cuprite (dicopper oxide) (+0.5% uniaxial strain along [001]) was studied in DFT-PBEsol, where its energy relative to the unstrained structure equals 0.037 meV atom⁻¹ and its uniaxial stress (+ tensile, − compressive) equals 0.118 GPa.